Compound & Symmetry & Case & Theory & Conduction band minimum below the vacuum level [eV] \\
\hline
SrAg$_{2}$MnV$_{2}$O$_{8}$ & C2/c, no. 15 & (0 0 1) facet, top layer a half layer of SrO$_{2}$, then V, O, AgO, O, Mn, O, AgO, O, V, SrO$_{2}$ and V, from the bulk band edges & r2SCAN+U & 2.67 \\
rhombohedral copper hydrogen phosphate & No. 148 & (10-11) face, CuHO2-terminated, with O and O beneath, from the bulk band edges & HSE06 hybrid DFT & 4.62 \\
(NH$_{4}$)$_{2}$PaF$_{7}$ & P2$_{1}$/c, no. 14 & (1 0 0) facet, top layer H, then a half layer of H$_{2}$F$_{2}$ and N, from the bulk band edges & r2SCAN+rVV10 & 3.74 \\
AgAlTeS & Cc & (11-1) surface, ending in S over Al, from the bulk band edges & HSE06 hybrid DFT & 3.65 \\
YIrO4 & P21/c & (100) surface, ending in O over Y, O and IrO, from the bulk band edges & r2SCAN meta-GGA & 4.41 \\
anti-Ruddlesden-Popper Ba$_{4}$Sb$_{2}$O & I4/mmm, no. 139 & (0 0 1) facet, top layer Ba, then Sb, from the bulk band edges & r2SCAN+rVV10 & 2.67 \\
C10H8CdCl2N2 & Pban & (021) surface, ending in half a plane of H over 2 C, from the bulk band edges & HSE06 hybrid DFT & 3.33 \\
luzonite-type In3GaAs4 & P-43m & (210) surface, ending in As over InGa, from the bulk band edges & r2SCAN+rVV10 & 4.62 \\